Within DFT (r2SCAN), WMnNi6 (P4/mmm) is found to have a bulk modulus B0 of 220 GPa.
Within r2SCAN+rVV10, Ni5SnS2 (I4/mmm) is found to have a bulk modulus B0 of 64 GPa.
Within DFT (r2SCAN), C3 O1 S4 Y8 (R-3m) is found to have a bulk modulus B0 of 113 GPa.
Within DFT (r2SCAN), Nb3CrGa2C2 (P3m1) is found to have a bulk modulus B0 of 175 GPa.
IrRe3 (Pm-3m) was studied in DFT (PBEsol), where its bulk modulus B0 equals 398 GPa.
Ag3SbSe2S2 (C2) was studied in r2SCAN+rVV10, where its bulk modulus B0 equals 39 GPa.
Within MACE-MPA-0 (machine-learned potential), Cs1 Na2 O6 Rb1 Zr2 (Amm2) is found to have a bulk modulus B0 of 46 GPa.
Within r2SCAN+rVV10, As2 Ba1 Ca1 Mg1 (Cmc21) is found to have a bulk modulus B0 of 45 GPa.
Within DFT (r2SCAN), Ag1 Cs1 F6 Sn1 (P312) is found to have a bulk modulus B0 of 22 GPa.
Within r2SCAN+rVV10, Sc2 Se1 Te2 (R-3m) is found to have a bulk modulus B0 of 33 GPa.
Within DFT (r2SCAN), In4 Mg4 Sr5 (I4/m) is found to have a bulk modulus B0 of 30 GPa.
Within DFT (PBEsol), Cd3ZnSSe3 (P3m1) is found to have a bulk modulus B0 of 55 GPa.